## ZrMo3N4 (space group Cmmm)
r2SCAN+SOC results
unit-cell volume (16 atoms): 168.1 Å³

## Al₃VO₆ (space group R3)
r2SCAN results
unit-cell volume (hexagonal axes): 267.6 Å³
number of atoms in the cell: 30

## MgAg₂TiS₄ (space group I4̄)
PBEsol results
unit-cell volume (16 atoms): 351.2 Å³

## CuZnO₂ (space group P3m1)
PBEsol results
unit-cell volume (Z = 3): 137.9 Å³

## Ga₂NAs (space group R3m)
MACE-MPA-0 (machine-learned potential) results
unit-cell volume (hexagonal axes, Z = 3): 208.1 Å³
volume per atom: 17.34 Å³

## lead titanate (space group Amm2)
PET-OMat-S (machine-learned potential) results
unit-cell volume (Z = 2): 130.6 Å³

## SrPtGa2 (space group R-3m)
BEEF-vdW results
unit-cell volume (hexagonal axes): 276.8 Å³
number of formula units Z: 3
volume per atom: 23.07 Å³

## MoIr₅ (space group Cmmm)
PBEsol results
unit-cell volume: 170.3 Å³
number of atoms in the cell: 12

## RuMoCN (space group Amm2)
BEEF-vdW results
unit-cell volume (Z = 4): 163.8 Å³

## Cs₂Cd₃Te₄ (space group Ibam)
r2SCAN results
unit-cell volume: 1420 Å³
number of formula units Z: 4

## Zn₂FeV₃O₁₁ (space group P1̄)
r2SCAN+U results
unit-cell volume (Z = 2): 413.1 Å³
volume per atom: 12.15 Å³

## L11-ordered AuCu
r2SCAN results
remark: doubtful: two programs disagree under PBEsol
unit-cell volume (hexagonal axes, 6 atoms): 89.09 Å³

## silver dicyanamide (space group Cmcm)
rev-vdW-DF2 results
unit-cell volume: 338.4 Å³
number of formula units Z: 4
volume per atom: 14.10 Å³

## KZnHgGaSe4 (space group I-4)
r2SCAN results
unit-cell volume (Z = 2): 453.6 Å³
volume per atom: 28.35 Å³

## Li₂SrSnSe₄ (space group I4̄2m)
rMS-RPBEl results
unit-cell volume: 429.2 Å³
number of atoms in the cell: 16

## Ta₂CN (space group P3m1)
PBE results
unit-cell volume: 54.54 Å³
number of atoms in the cell: 4
volume per atom: 13.63 Å³

## LaYTa₂O₈ (space group P2)
SevenNet-l3i5 (machine-learned potential) results
unit-cell volume: 160.8 Å³
number of atoms in the cell: 12

## CaLaIrCu (space group Amm2)
MACE-MPA-0 (machine-learned potential) results
unit-cell volume: 190.4 Å³
number of atoms in the cell: 8

## CuAgGeS₂Te (space group P1)
LDA results
unit-cell volume: 130.2 Å³
number of formula units Z: 1

## Sr7Zn5Si5 (space group P-6m2)
r2SCAN+rVV10 results
unit-cell volume (17 atoms): 466.6 Å³
volume per atom: 27.45 Å³

## LaPuOF5 (space group P-6m2)
r2SCAN results
unit-cell volume: 101.8 Å³
number of atoms in the cell: 8
volume per atom: 12.73 Å³

## Eu₂NF₂ (space group P4/nmm)
r2SCAN results
unit-cell volume: 149.2 Å³
number of formula units Z: 2
volume per atom: 14.92 Å³

## Ga₂GeS (space group I4̄2d)
SOGGA11-X results
unit-cell volume: 360.2 Å³
number of atoms in the cell: 16
volume per atom: 22.51 Å³

## δ-Al₃Ni₂ (space group P3̄m1)
MACE-MPA-0 (machine-learned potential) results
unit-cell volume: 69.25 Å³
number of atoms in the cell: 5